Compound & Symmetry & System & Functional & Remark & Result & measured \\
\hline
Ba3SrNb2O9 & #164 & +3% uniaxial strain along [11-20] & GW (G₀W₀@HSE06) & - & theoretical E_g^dir 4.942 eV & - \\
bct elemental silicon & #139 & +1.5% uniaxial strain along [001] & SCAN0 & doubtful & theoretical E_g^dir 1.482 eV & unstrained Si (phase not stated): smallest direct gap = 3.4 eV (4.2 K, at Γ point) \\
In2Ga2P3As & #160 & - & DFT (LDA) & - & theoretical E_g^dir 0.289 eV & - \\
Hg3Cd5S5Se3 & #156 & - & DFT-HSE06 & - & theoretical E_g^dir 0.774 eV & - \\
ordered NaBr0.5I0.5 & - & 2D sheet & HSEsol & - & theoretical E_g^dir 5.120 eV & - \\
NaAg3HfTe4 & #215 & - & DFT-HSE06 & - & theoretical E_g^dir 2.996 eV; m_h* (harmonic average over directions) 0.513 m0 & - \\
Cu2CdSiSe3Te & #8 & at 0.5 GPa & DFT-HSE06 & - & theoretical E_g^dir 1.435 eV & - \\
Ga3Al2P2Sb3 & #160 & +4.5% shear strain between [11-20] and [1-100] & DFT-HSE06 & - & theoretical E_g^dir 0.583 eV; strain energy E_s 7.062 meV atom⁻¹; τ_shear 1.984 GPa & - \\
AlBN2 & #115 & - & DFT (LDA) & - & theoretical E_g^dir 3.002 eV & - \\
MgCd2Zn3Se6 & #156 & - & DFT-HSE06 & - & theoretical E_g^dir 1.853 eV; m_h* (harmonic average over directions) 0.440 m0 & - \\
ZnAsS3 & #12 & on the lattice of ZnPS3 & HSE06+D3(BJ) & - & theoretical E_g^dir 2.766 eV & - \\
Rb4TeSSe4 & Cm & +2.4% biaxial strain in the (100) plane, other dimensions held & SCAN+rVV10 & - & theoretical E_g^dir 1.078 eV & - \\